According to PET-OMAD-S (machine-learned potential), Sc6Al2CN (space group Fm-3m, cubic) has a G_VRH of 83.66 GPa, a Hill-averaged Young's modulus of 197.0 GPa, an elastic stiffness c11 of 217.1 GPa, an elastic stiffness c12 of 44.02 GPa, an elastic stiffness c44 of 81.80 GPa and a νH of 0.177.
According to SevenNet-l3i5 (machine-learned potential), Co2NiCu2Al5 (space group Cm, monoclinic) has a G_VRH of 60.04 GPa, a Hill-averaged Young's modulus of 156.8 GPa, a νH of 0.306, a polycrystalline longitudinal sound velocity of 6.296 km/s, a S-wave velocity of the polycrystalline material of 3.329 km/s and a Debye temperature from elastic constants of 466.0 K.
According to PET-OMAD-S (machine-learned potential), Sr2La2Ag2Se3S3 (space group Cm, monoclinic) has a G_VRH of 16.83 GPa, a Hill-averaged Young's modulus of 44.35 GPa, a largest normal-mode wavenumber at the simulation cell's Brillouin-zone center of 266.3 cm-1, a mixing enthalpy with respect to C2/m SrLaAgSe3 and C2/m SrLaAgS3 of 15.29 meV/atom, a νH of 0.317 and a polycrystalline longitudinal sound velocity of 3.416 km/s.
At the PET-OMat-S (machine-learned potential) level, Y2MgAl (space group P4/mmm, tetragonal) shows a G_VRH of 27.65 GPa, a Hill-averaged Young's modulus of 70.05 GPa, an elastic stiffness c11 of 67.48 GPa, an elastic stiffness c12 of 42.75 GPa, an elastic stiffness c13 of 43.02 GPa and an elastic stiffness c33 of 58.88 GPa.
At the MACE-MPA-0 (machine-learned potential) level, Sc2FeIr2CoAl2 (space group P-4m2, tetragonal) shows a G_VRH of 83.74 GPa, a Hill-averaged Young's modulus of 213.4 GPa, an elastic stiffness c11 of 275.0 GPa, an elastic stiffness c12 of 86.32 GPa, an elastic stiffness c13 of 111.6 GPa and an elastic stiffness c33 of 249.4 GPa.
According to PET-OMat-S (machine-learned potential), Sc3Hf2ZrN6 (space group C2/m, monoclinic) has a G_VRH of 155.5 GPa, a Hill-averaged Young's modulus of 377.4 GPa, a νH of 0.213, a polycrystalline longitudinal sound velocity of 7.342 km/s, a S-wave velocity of the polycrystalline material of 4.433 km/s and a Debye temperature from elastic constants of 643.4 K.
At the PET-MAD-S 1.6 (machine-learned potential) level, Nb2Mo2CN3 (space group P3m1, trigonal) shows a G_VRH of 182.8 GPa, a Hill-averaged Young's modulus of 444.9 GPa, an elastic stiffness c11 of 468.7 GPa, an elastic stiffness c12 of 157.2 GPa, an elastic stiffness c13 of 135.1 GPa and an elastic stiffness c33 of 571.0 GPa.
At the MACE-MPA-0 (machine-learned potential) level, YHfRuIr (space group I4/mmm) shows a G_VRH of 64.11 GPa, a Hill-averaged Young's modulus of 169.8 GPa, a largest normal-mode wavenumber at the simulation cell's Brillouin-zone center of 188.2 cm-1, a mixing enthalpy with respect to P4/mmm YHfIr2 and P4/mmm YHfRu2 of -32.38 meV/atom, a νH of 0.324 and a polycrystalline longitudinal sound velocity of 4.443 km/s.
According to PET-MAD-S 1.6 (machine-learned potential), Pd6CuAg2Zn3 (space group P-1) has a G_VRH of 39.85 GPa, a Hill-averaged Young's modulus of 108.6 GPa, a largest normal-mode wavenumber at the simulation cell's Brillouin-zone center of 229.9 cm-1, a mixing enthalpy with respect to C2/m Pd2CuZn and C2/m Pd2AgZn of 6.959 meV/atom, a νH of 0.362 and a polycrystalline longitudinal sound velocity of 4.188 km/s.
At the MACE-MPA-0 (machine-learned potential) level, La2In2Si3Ge (space group P3m1) shows a G_VRH of 25.28 GPa, a Hill-averaged Young's modulus of 67.15 GPa, a largest normal-mode wavenumber at the simulation cell's Brillouin-zone center of 285.8 cm-1, a mixing enthalpy with respect to P-3m1 LaInSi2 and P-3m1 LaInGe2 of 14.96 meV/atom, a νH of 0.328 and a polycrystalline longitudinal sound velocity of 4.159 km/s.
At the DFT (r2SCAN) level, cinnabar mercuric telluride shows a G_VRH of 9.83 GPa, a Hill-averaged Young's modulus of 23.86 GPa, an elastic stiffness c11 of 25.26 GPa, an elastic stiffness c12 of 3.13 GPa and an elastic stiffness c13 of 9.22 GPa. Experiment gives HgTe (F-43m) a shear modulus of 14.6 GPa (290 K, Hill average from single-crystal stiffnesses) and a Young's modulus of 39.4 GPa (290 K, Hill average from single-crystal stiffnesses).
At the MACE-MPA-0 (machine-learned potential) level, Hf2VIn (space group P4/mmm, tetragonal) shows a G_VRH of 52.57 GPa, a Hill-averaged Young's modulus of 136.9 GPa, an elastic stiffness c11 of 173.2 GPa, an elastic stiffness c12 of 72.70 GPa, an elastic stiffness c13 of 96.07 GPa and an elastic stiffness c33 of 163.0 GPa.
At the PET-OMat-S (machine-learned potential) level, Cr2Mn4Al3 (space group P-3m1, trigonal) shows a G_VRH of 88.13 GPa, a Hill-averaged Young's modulus of 220.5 GPa, an elastic stiffness c11 of 276.9 GPa, an elastic stiffness c12 of 95.33 GPa, an elastic stiffness c13 of 64.36 GPa and an elastic stiffness c33 of 328.8 GPa.
According to PET-OMAD-S (machine-learned potential), CuIn3As2Se2 (space group P-4m2, tetragonal) has a G_VRH of 22.49 GPa, a Hill-averaged Young's modulus of 59.48 GPa, an elastic stiffness c11 of 95.14 GPa, an elastic stiffness c12 of 28.38 GPa, an elastic stiffness c13 of 46.01 GPa and an elastic stiffness c33 of 71.61 GPa.
At the rVV10 level, SrPb2O2Br2 (space group C2/m) shows a G_VRH of 11.59 GPa, a Hill-averaged Young's modulus of 30.44 GPa and a νH of 0.313.
According to SevenNet-l3i5 (machine-learned potential), CdHfF6 (space group P3, trigonal) has a G_VRH of 5.25 GPa, a Hill-averaged Young's modulus of 13.98 GPa, a largest normal-mode wavenumber at the simulation cell's Brillouin-zone center of 650.4 cm-1, a ΔE vs. R-3 order of 79.88 meV/atom and a νH of 0.332.
At the SOGGA level, VAu3 (space group Pm-3m, cubic) (at the lattice parameters of VPt3) (remark: doubtful) shows a G_VRH of 40.07 GPa, a Hill-averaged Young's modulus of 115.6 GPa, an elastic stiffness c11 of 349.4 GPa, a νH of 0.442, a polycrystalline longitudinal sound velocity of 4.548 km/s and a S-wave velocity of the polycrystalline material of 1.467 km/s.
At the SevenNet-l3i5 (machine-learned potential) level, In4CO4 (space group Cmc2_1, orthorhombic) shows a G_VRH of 25.70 GPa, a Hill-averaged Young's modulus of 68.45 GPa, a νH of 0.332, a polycrystalline longitudinal sound velocity of 4.449 km/s, a S-wave velocity of the polycrystalline material of 2.232 km/s and a Debye temperature from elastic constants of 278.6 K.
According to DFT-PBEsol, LaScCS (space group R3m) has a G_VRH of 48.17 GPa, a Hill-averaged Young's modulus of 125.1 GPa, an elastic stiffness c11 of 149.5 GPa, an elastic stiffness c12 of 83.72 GPa, an elastic stiffness c13 of 68.80 GPa and an elastic stiffness c33 of 194.1 GPa.
According to MACE-MPA-0 (machine-learned potential), BaMgSe2 (space group P6_3/mmc, hexagonal) has a G_VRH of 20.72 GPa, a Hill-averaged Young's modulus of 54.44 GPa, an elastic stiffness c11 of 72.33 GPa, an elastic stiffness c12 of 43.80 GPa, an elastic stiffness c13 of 28.94 GPa and an elastic stiffness c33 of 91.22 GPa.
At the PET-OMat-S (machine-learned potential) level, ScAlB4 (space group P6/mmm, hexagonal) (superlattice with 1/1 periodicity) shows a G_VRH of 137.7 GPa, a Hill-averaged Young's modulus of 333.2 GPa, an elastic stiffness c11 of 551.6 GPa, an elastic stiffness c12 of 35.89 GPa, an elastic stiffness c13 of 42.05 GPa and an elastic stiffness c33 of 397.4 GPa.
At the PET-OMat-S+D3(BJ) (machine-learned potential) level, MgCdZn4O6 (space group Pmm2, orthorhombic) shows a G_VRH of 33.62 GPa, a Hill-averaged Young's modulus of 92.58 GPa, a νH of 0.377, a polycrystalline longitudinal sound velocity of 5.631 km/s, a S-wave velocity of the polycrystalline material of 2.504 km/s and a Debye temperature from elastic constants of 360.1 K.
At the MACE-MPA-0 (machine-learned potential) level, CaZrIr2Al (space group I-4m2, tetragonal) shows a G_VRH of 28.15 GPa, a Hill-averaged Young's modulus of 77.71 GPa, an elastic stiffness c11 of 125.1 GPa, an elastic stiffness c12 of 88.48 GPa, an elastic stiffness c13 of 94.75 GPa and an elastic stiffness c33 of 193.4 GPa.
At the PET-OMAD-S (machine-learned potential) level, WMoPt2 (space group I4/mmm) shows a G_VRH of 154.4 GPa, a Hill-averaged Young's modulus of 394.3 GPa, an energy per atom referenced to the Pmm2 structure of 48.50 meV/atom, a νH of 0.277, a polycrystalline longitudinal sound velocity of 5.183 km/s and a S-wave velocity of the polycrystalline material of 2.881 km/s.